Computed values

α-antimony telluride (gap: own, wavelength: 193, period: 100, width: 30, height: 150) was studied in r2SCAN+rVV10, with independent particles, where its film's refractive index n at 193 nm equals 1.40 and its film's extinction coefficient k at 193 nm equals 1.22.